PBE+U+D3(BJ)-ATM run on Hf2SnSiO8 (I-4m2) finished: cell volume (24 atoms) = 290.8 Å³
r2SCAN meta-GGA run on Ta2W2CN (P2/m) finished: volume of the unit cell = 77.91 Å³, number of formula units Z = 1